At the DFT-PBEsol level, SSe3Sn4 in R-3m (-3.6% uniaxial strain along [1-100], other dimensions held) shows a lowest optical-branch frequency at the BZ center (negative for an imaginary mode) of 50.22 cm-1.
At the DFT-PBEsol level, Ga7N2P5 in R3m shows a lowest optical-branch frequency at the BZ center (negative for an imaginary mode) of 45.27 cm-1.
According to DFT-HSE06, AgMgPt4Sb in P4/mmm has a lowest optical-branch frequency at the BZ center (negative for an imaginary mode) of 69.36 cm-1.
At the DFT-r2SCAN level, Br2ClHRb4 in P2/m (-3% uniaxial strain along [001], other dimensions held) shows a lowest optical-branch frequency at the BZ center (negative for an imaginary mode) of 32.29 cm-1.
At the PET-OMat-S (machine-learned potential) level, BeCu2Cl4 in I-42m shows a lowest optical-branch frequency at the BZ center (negative for an imaginary mode) of 52.98 cm-1.
At the PET-MAD-S 1.6 (machine-learned potential) level, Cu2GeLa6Se14Si in P3 shows a lowest optical-branch frequency at the BZ center (negative for an imaginary mode) of 33.00 cm-1.
At the DFT-r2SCAN level, CdMgZn2Te4 in I-4 shows a lowest optical-branch frequency at the BZ center (negative for an imaginary mode) of 49.29 cm-1, an orientation-averaged phonon thermal conductivity at room temperature of 7.100 W/m-K, a 300 K lattice thermal conductivity (LTC) transverse to the c axis of 7.250 W/m-K, a κ_L,c(300 K) of 6.800 W/m-K and a mean κ_lat of the monoisotopic crystal at room temperature of 7.281 W/m-K.
At the DFT-PBEsol level, Pb5Se3Te2 in Immm (at 4 GPa) shows a lowest optical-branch frequency at the BZ center (negative for an imaginary mode) of 22.22 cm-1.
At the DFT-PBEsol level, LuNbS4 in P2/c shows a lowest optical-branch frequency at the BZ center (negative for an imaginary mode) of 61.67 cm-1.
At the DFT-PBEsol level, AgGaGeSe4 in I-4 shows a lowest optical-branch frequency at the BZ center (negative for an imaginary mode) of 51.11 cm-1.
According to DFT (LDA), Cu2Ir2Pt in C2/m has a lowest optical-branch frequency at the BZ center (negative for an imaginary mode) of 47.15 cm-1.
At the DFT-PBEsol level, HfMoN6Zr4 in C2/m shows a lowest optical-branch frequency at the BZ center (negative for an imaginary mode) of 90.18 cm-1.